Computed values

Calculations on CaLaIrCu [Amm2] with MACE-MPA-0 (machine-learned potential) yield a cell volume V of 190.4 Å³, a number of atoms in the cell of 8 and a volume per atom of 23.79 Å³.
Calculations on Y8Pd2Ag [C2/m] with DFT (r2SCAN) yield a unit-cell volume of 601.5 Å³ and a number of formula units Z of 2.
Calculations on hexagonal Ti6Sn5 with DFT (PBEsol) yield a volume of the conventional unit cell of 412.5 Å³, a number of atoms in the cell of 22 and a volume per atom of 18.75 Å³.
With rVV10, we obtain for MgPSe3 [R-3] a cell volume V (hexagonal axes, 30 atoms) of 732.6 Å³.
With r2SCAN+U, we obtain for Cr8PaSn8As7O48 [Cmm2] a cell volume V of 1528 Å³, a number of atoms in the cell of 144 and a volume per atom of 10.61 Å³.
Calculations on Na6Ga5As5O3 [R3m] with DFT (r2SCAN) yield a unit cell volume (hexagonal axes) of 1086 Å³, a number of formula units Z of 3 and a volume per atom of 19.06 Å³.
Calculations on Sr2Pd3AgGa4 [P-4m2] with DFT (r2SCAN) yield a unit cell volume of 203.8 Å³ and a number of formula units Z of 1.
With rVV10, we obtain for C8H7BrO2Ru [P-1] a conventional cell volume (Z = 2) of 449.2 Å³ and a volume per atom of 11.82 Å³.
With SevenNet-l3i5 (machine-learned potential), we obtain for AgCuMn2As2 [P-4m2] a unit cell volume (6 atoms) of 96.55 Å³.
With DFT (LDA), we obtain for Ca2Cu3Ga [R-3m] a unit cell volume (hexagonal axes, Z = 3) of 298.5 Å³.
Calculations on AgFeOSe [R3m] with PET-OMat-S (machine-learned potential) yield a unit-cell volume (hexagonal axes, 12 atoms) of 191.9 Å³.
Calculations on ordered Rb0.5K0.5BiO3 [R3] with DFT (r2SCAN) yield a unit cell volume (hexagonal axes, 30 atoms) of 532.5 Å³ and a volume per atom of 17.75 Å³.